Simulation summary

TiCu$_{4}$Zn [Pmmm, no. 47]
functional: DFT-r2SCAN
closest Cu–Cu contact distance: 2.56 Å
closest Cu–Zn contact distance: 2.58 Å
closest Ti–Ti contact distance: 2.61 Å

Ba2(CN2)F2 [P-3m1]
functional: DFT-r2SCAN
closest C–N contact distance: 1.23 Å
closest Ba–F contact distance: 2.65 Å

Mn2P2S7 [C2]
functional: DFT-r2SCAN
closest P–S contact distance: 2.00 Å
closest Mn–S contact distance: 2.39 Å

Ru$_{5}$Rh$_{4}$ [I4/mmm, no. 139]
functional: DFT-r2SCAN
closest Ru–Rh contact distance: 2.64 Å
closest Ru–Ru contact distance: 2.65 Å

Ca$_{2}$Ag$_{5}$Zn$_{4}$ [Immm, no. 71]
functional: DFT-r2SCAN
closest Ag–Zn contact distance: 2.58 Å
closest Ca–Zn contact distance: 3.07 Å

LiYCdCl$_{6}$ [P$\bar{3}$1c, no. 163]
functional: r²SCAN+rVV10
closest Cd–Cl contact distance: 2.63 Å
closest Li–Cl contact distance: 2.63 Å
closest Y–Cl contact distance: 2.64 Å

K2HgGeO4 [No. 82]
functional: DFT-r2SCAN
closest Ge–O contact distance: 1.77 Å
closest Hg–O contact distance: 2.24 Å
closest K–O contact distance: 2.58 Å

CrMn2 [P-3m1]
functional: DFT-r2SCAN
closest Cr–Mn contact distance: 2.66 Å

Ca2Cu4Sn3Ge [P-4m2]
functional: DFT-r2SCAN
closest Cu–Sn contact distance: 2.54 Å
closest Cu–Ge contact distance: 2.58 Å
closest Ca–Sn contact distance: 3.31 Å

Y$_{3}$IrAl$_{3}$GeSi [P$\bar{6}$, no. 174]
functional: DFT-r2SCAN
closest Ir–Al contact distance: 2.64 Å
closest Al–Si contact distance: 2.73 Å
closest Al–Ge contact distance: 2.76 Å
closest Y–Ir contact distance: 2.88 Å

Ni$_{2}$Pd$_{6}$Au [C2/m, no. 12]
functional: DFT-r2SCAN
closest Ni–Ni contact distance: 2.58 Å
closest Ni–Pd contact distance: 2.59 Å
closest Pd–Au contact distance: 2.78 Å

Sc$_{2}$HfZn$_{2}$ [Cmcm, no. 63]
functional: DFT-r2SCAN
closest Sc–Zn contact distance: 2.84 Å
closest Hf–Zn contact distance: 2.89 Å

C$_{12}$H$_{17}$MnN$_{3}$ [P$\bar{1}$, no. 2]
functional: r²SCAN+rVV10
closest H–C contact distance: 1.08 Å
closest N–C contact distance: 1.33 Å
closest N–Mn contact distance: 2.14 Å

ScTi$_{3}$Sn$_{2}$C$_{2}$ [P3m1, no. 156]
functional: DFT-r2SCAN
closest Ti–C contact distance: 2.14 Å
closest Sc–C contact distance: 2.26 Å
closest Ti–Sn contact distance: 2.97 Å

Li$_{5}$VO(PO$_{4}$)$_{2}$ [Ibam, no. 72]
functional: r²SCAN+U
closest P–O contact distance: 1.53 Å
closest Li–O contact distance: 1.92 Å
closest V–O contact distance: 1.97 Å

HgSb$_{2}$F$_{12}$ [P$\bar{1}$, no. 2]
functional: r²SCAN+rVV10
closest Sb–F contact distance: 1.85 Å
closest Hg–F contact distance: 2.29 Å

Th3PaSe4 [I4/mmm]
functional: r²SCAN+rVV10
closest Pa–Se contact distance: 2.90 Å
closest Th–Se contact distance: 2.94 Å

L21 CuAuZn$_{2}$
functional: DFT-r2SCAN
closest Au–Zn contact distance: 2.64 Å
closest Cu–Zn contact distance: 2.64 Å

SrAgIn4 [Cmcm]
functional: DFT-r2SCAN
closest Ag–In contact distance: 2.80 Å
closest In–In contact distance: 3.02 Å
closest Sr–In contact distance: 3.30 Å

SrMgAsH [P4/nmm, no. 129]
functional: DFT-r2SCAN
closest Sr–H contact distance: 2.50 Å
closest Mg–As contact distance: 2.66 Å

C15H17NO2S [P-1]
functional: r²SCAN+rVV10
closest H–N contact distance: 1.02 Å
closest C–H contact distance: 1.08 Å
closest C–C contact distance: 1.39 Å
closest O–S contact distance: 1.44 Å

Ni$_{5}$Al$_{6}$ [Immm, no. 71]
functional: DFT-r2SCAN
closest Ni–Al contact distance: 2.43 Å

ScZr$_{5}$Rh$_{6}$ [Cmmm, no. 65]
functional: DFT-r2SCAN
closest Zr–Rh contact distance: 2.82 Å
closest Sc–Rh contact distance: 2.84 Å

MnNpO$_{4}$(OH)$_{2}$ [P$\bar{1}$, no. 2]
functional: r²SCAN+U
closest O–H contact distance: 0.97 Å
closest Np–O contact distance: 1.83 Å
closest Mn–O contact distance: 1.90 Å

UIr$_{2}$Zn$_{20}$ [Fd$\bar{3}$m, no. 227]
functional: DFT-r2SCAN
closest Ir–Zn contact distance: 2.50 Å
closest Zn–Zn contact distance: 2.59 Å
closest U–Zn contact distance: 3.05 Å

V3Rh4Zn [Pmma]
functional: DFT-r2SCAN
closest V–Rh contact distance: 2.59 Å
closest Rh–Zn contact distance: 2.62 Å

Cu$_{2}$SnS$_{3}$ (dicopper tin trisulfide) [Fdd2, no. 43]
functional: DFT-r2SCAN
closest Cu–S contact distance: 2.29 Å
closest Sn–S contact distance: 2.41 Å

Nb2In5 [P4/mbm]
functional: DFT-r2SCAN
closest Nb–In contact distance: 2.96 Å
closest In–In contact distance: 2.98 Å

ScGa$_{2}$Al$_{6}$ [C2/m, no. 12]
functional: DFT-r2SCAN
closest Ga–Al contact distance: 2.72 Å
closest Al–Al contact distance: 2.75 Å
closest Sc–Ga contact distance: 2.81 Å

Ce4B4At5 [C2/m]
functional: r²SCAN+rVV10
closest B–B contact distance: 1.60 Å
closest Ce–B contact distance: 2.63 Å
closest Ce–At contact distance: 3.31 Å

MnIn$_{12}$ [Im$\bar{3}$, no. 204]
functional: DFT-r2SCAN
closest Mn–In contact distance: 3.11 Å

AmIF [P4/nmm, no. 129]
functional: r²SCAN+rVV10
closest Am–F contact distance: 2.53 Å
closest Am–I contact distance: 3.33 Å